Calculated properties

PBEsol gives Hf3PbC (Cmcm) a density of electronic states g(E) within roughly 0.2 eV on either side of the Fermi level of 0.437 states/eV per atom, a Voigt–Reuss–Hill shear modulus of 70.42 GPa, an E_Hill of 179.2 GPa, a polycrystalline Poisson's ratio ν (Hill average) of 0.272, a polycrystalline P-wave velocity of 4.060 km/s and an aggregate shear-wave velocity VS of 2.272 km/s. HISS+SOC gives a two-dimensional structure of Co2AsTe2 (two monolayers in the same orientation, tellurium above tellurium) a density of electronic states g(E) within roughly 0.2 eV on either side of the Fermi level of 0.149 states/eV per atom. PBEsol gives the (311) surface of Po (Pm-3m) (7.0 Å film) a density of electronic states g(E) within roughly 0.2 eV on either side of the Fermi level of 0.681 states/eV per atom. PBEsol predicts that LaNiRhSn2 (P4/nmm) (-4.5% (001) biaxial strain) (remark: doubtful) has a density of electronic states g(E) within roughly 0.2 eV on either side of the Fermi level of 0.560 states/eV per atom. rSCAN predicts that ZrCoCuZn (F-43m) has a density of electronic states g(E) within roughly 0.2 eV on either side of the Fermi level of 0.453 states/eV per atom, a mean Fermi speed of 3.857 10⁵ m/s, a spin polarization near EF of 12.52 % and a maximum local spin moment of 1.595 μ_B. SG4 gives hexagonal Pd2Ge a density of electronic states g(E) within roughly 0.2 eV on either side of the Fermi level of 0.241 states/eV per atom. HSE06 gives Ti3Mo5 (Fmmm) a density of electronic states g(E) within roughly 0.2 eV on either side of the Fermi level of 0.849 states/eV per atom. PBEsol predicts that Pd3Al (P6_3/mmc) (fixed Ag3Al cell) has a density of electronic states g(E) within roughly 0.2 eV on either side of the Fermi level of 0.906 states/eV per atom.